[r2SCAN, harmonic] K2NiF4-type Ba2O4Zr: r2SCAN ratio of the top to the bottom of the first phonon gap (1 if gapless) = 1.06, zero-point vibrational energy (ZPVE) from the r2SCAN meta-GGA = 46.8 meV atom⁻¹, r2SCAN phonon entropy Sph(298 K) = 196.0 J/(mol K)
[r²SCAN] HfPt7Si2 in I4/mmm: energy above hull (E_hull) = 5 meV atom⁻¹, crystal binding energy relative to isolated atoms = 6.50 eV/atom, density of states at the Fermi level = 0.22 per eV per atom, unrenormalised electronic heat capacity coefficient = 5.1 mJ/(mol K²), theoretical density = 16.94 g cm⁻³, formation energy with SOC = -0.911 eV/atom
[r²SCAN] Sr3Ru4Ge4 in I-43m: energy above hull (E_hull) = 29 meV atom⁻¹, crystal binding energy relative to isolated atoms = 4.70 eV/atom, density of states at the Fermi level = 0.37 per eV per atom, unrenormalised electronic heat capacity coefficient = 9.7 mJ/(mol K²), theoretical density = 6.95 g cm⁻³
[r²SCAN] HfMo2 in Fd-3m: mass-specific heat capacity at 300 K = 0.195 J g⁻¹ K⁻¹, electronic heat capacity = 1.2 J/(mol K)
[r²SCAN] In3La2Mg6 in P-62m: energy above hull (E_hull) = 72 meV atom⁻¹, crystal binding energy relative to isolated atoms = 2.60 eV/atom, density of states at the Fermi level = 0.54 per eV per atom, unrenormalised electronic heat capacity coefficient = 14.0 mJ/(mol K²), theoretical density = 4.30 g cm⁻³
[r2SCAN+U, harmonic] BO4V in P3_121, element: V: r2SCAN+U top-to-bottom frequency ratio of the first phonon gap (1 if gapless) = 1.05, phonon zero-point energy EZP from r2SCAN with a Hubbard U correction = 98.9 meV atom⁻¹, phonon entropy at 298 K calculated with r²SCAN+U = 86.4 J/(mol K), V-projected mean phonon frequency from r2SCAN+U = 430 cm^-1, average V force constant from r2SCAN with a Hubbard U correction = 823 N/m, one-dimensional root-mean-square displacement of vanadium at 0 K from r2SCAN+U = 0.0385 Å
[r²SCAN] MgBeSn2P4 in I-4: lattice vibrational entropy at 50 K = 18.4 J/(mol K), lattice vibrational entropy at 100 K = 59.2 J/(mol K), lattice vibrational entropy at 200 K = 138.4 J/(mol K), lattice vibrational entropy at 298 K = 201.6 J/(mol K), lattice vibrational entropy at 600 K = 329.6 J/(mol K), lattice vibrational entropy at 1000 K = 428.8 J/(mol K)
[r²SCAN] Au3Ba2In in Fmmm: energy above hull (E_hull) = 58 meV atom⁻¹, crystal binding energy relative to isolated atoms = 3.51 eV/atom, density of states at the Fermi level = 0.65 per eV per atom, unrenormalised electronic heat capacity coefficient = 9.24 mJ/(mol K²), theoretical density = 9.09 g cm⁻³, formation energy with SOC = -0.714 eV/atom
[PBEsol+DMFT] CoFeMnNi in I-4m2, P = 12 GPa: coefficient of the T-linear term in the electronic heat capacity = 51.28 mJ/(mol K²)
[r²SCAN] As2Pd8Si in C2/m: energy above hull (E_hull) = 21 meV atom⁻¹, crystal binding energy relative to isolated atoms = 4.37 eV/atom, density of states at the Fermi level = 0.35 per eV per atom, unrenormalised electronic heat capacity coefficient = 9.1 mJ/(mol K²), theoretical density = 10.33 g cm⁻³
[PBEsol+DMFT] Al5Ni2Pt2Rh in P4/mmm, (110) surface plane, 4.2 Å slab: coefficient of the T-linear term in the electronic heat capacity = 13.01 mJ/(mol K²)
[r2SCAN, harmonic, at constant volume] CoNi4Sc in F-43m: r2SCAN harmonic phonon heat capacity at 298 K = 138.6 J/(mol K)